rigid-ion Morse (force field) gives Zr2GeSiO8 (I-4m2) a volume of the unit cell (24 atoms) of 272.9 Å³. HSE06 predicts that MgCu2SnTe3Se (Cm) has a volume of the unit cell of 458.4 Å³ and a number of formula units Z of 2. HSE06 predicts that AlTaO4 (I41md) has a volume of the unit cell (Z = 4) of 246.8 Å³. EAM (force field) gives TiAg6Al5 (Cmmm) a volume of the unit cell of 406.4 Å³ and a number of atoms in the cell of 24. r2SCAN+U gives CuZnSi4O10 (P4/ncc) a volume of the unit cell of 753.3 Å³ and a number of atoms in the cell of 64. PBE gives 4H-SiC (P63mc) a volume of the unit cell of 84.37 Å³ and a number of formula units Z of 4. r2SCAN predicts that CaDyTiNbO4N2 (Pc) has a volume of the unit cell of 236.4 Å³, a number of formula units Z of 2 and a volume per atom of 11.82 Å³. r2SCAN+D3(BJ) gives AlBNP (P-6m2) a volume of the unit cell of 62.42 Å³ and a number of atoms in the cell of 4. r2SCAN+rVV10 predicts that GeSeS3 (R-3m) has a volume of the unit cell (hexagonal axes) of 735.6 Å³ and a number of atoms in the cell of 30. r2SCAN predicts that TlPO4 (I-4) has a volume of the unit cell (12 atoms) of 196.1 Å³ and a volume per atom of 16.34 Å³. optB88-vdW gives Na2AuSb (Cmcm) a volume of the unit cell (16 atoms) of 412.8 Å³. PBE predicts that Mg14CdSb (P-6m2) has a volume of the unit cell (16 atoms) of 363.7 Å³ and a volume per atom of 22.73 Å³.